Task: estimate the PBE result for Hf4ReCu3 (space group Im-3m).
Answer: net moment per formula unit 0.00 μB

Task: estimate the r2SCAN result for CuFe2Ge6Mn3 (space group C2/m, no. 12) (remark: another spin order may be lower).
Answer: magnetic moment 10.60 μB per formula unit

Q: What does PBE give for TbPdBi (space group F-43m) (remark: 4f moments left out)?
A: The magnetic moment per formula unit is 0.00 μB.

Q: What does r2SCAN give for GeLiTe2 (space group P-1, no. 2)?
A: The total magnetization per formula unit is 0.00 μB.

Q: What does r²SCAN+rVV10 give for Cs2(OH)2·H2O (space group Pmm2, no. 25)?
A: The total spin moment is 0.00 μB/formula unit.

Task: estimate the r2SCAN result for Cd3LiPd (space group Cmcm, no. 63).
Answer: net moment per formula unit 0.00 μB

Q: What does r²SCAN+rVV10 give for CuAu-ordered CuInTe2 (space group P-4m2, no. 115)?
A: The total magnetic moment is 0.00 μB per formula unit.

Task: estimate the LDA result for Mo2NbO6Ti (space group R3, no. 146) (remark: another spin order may be lower).
Answer: total spin moment per formula unit 1.07 μB

Task: estimate the r²SCANh result for Ba2NbO6Pr (space group P2_1/c, no. 14) (remark: 4f moments left out).
Answer: total magnetic moment 0.00 μB per formula unit

Q: What does PBE give for Fe3PtZr2 (space group R-3m, no. 166)?
A: The magnetic moment is 0.00 μB per formula unit.

Task: estimate the HSE06 result for Co4FeHf (space group F-43m, no. 216).
Answer: magnetic moment per formula unit 8.93 μB

Q: What does r²SCAN+U give for FeO6SbTi (space group P4_2nm, no. 102)?
A: The magnetic moment per formula unit is 0.00 μB.

Task: estimate the r2SCAN result for Fe6KLuO8 (space group R-3, no. 148).
Answer: total spin moment 0.00 μB/formula unit

Q: What does LDA+U give for Ba2F6Ni (space group P-3m1, no. 164) (remark: other calculations of this phase find no net moment)?
A: The magnetic moment is 2.00 μB/formula unit.

Q: What does r2SCAN give for Sc3N2 (space group R-3m)?
A: The magnetic moment is 0.00 μB/formula unit.

Q: What does r²SCAN+rVV10 give for Cd2Cs4GeSiTe8 (space group Cc, no. 9)?
A: The magnetic moment is 0.00 μB per formula unit.

Task: estimate the r²SCAN+D3(BJ)+SOC result for BaI4V (space group P2/m, no. 10) (remark: another spin order may be lower).
Answer: total magnetic moment 3.00 μB per formula unit

Task: estimate the r2SCAN result for NiTiV (space group P4/nmm, no. 129).
Answer: net magnetic moment 0.00 μB/formula unit

Task: estimate the r2SCAN result for ErPS4 (space group I41/amd) (remark: another spin order may be lower).
Answer: total magnetic moment 3.00 μB per formula unit

Task: estimate the r2SCAN result for C2Hf8KN8 (space group P2/m, no. 10).
Answer: magnetic moment 0.00 μB per formula unit

Task: estimate the r2SCAN result for Ga3InZn (space group I4mm, no. 107).
Answer: net magnetic moment 0.00 μB per formula unit

Task: estimate the r²SCAN+rVV10 result for Cs3Gd2I9 (space group P6_3/mmc, no. 194) (remark: the magnetic order is undecided).
Answer: total spin moment per formula unit 0.00 μB

Q: What does r2SCAN give for C8Lu6Nb3 (space group P1, no. 1)?
A: The net magnetic moment is 0.88 μB/formula unit.

Task: estimate the r2SCAN result for As2NaSn2 (space group R-3m, no. 166).
Answer: net magnetic moment 0.00 μB per formula unit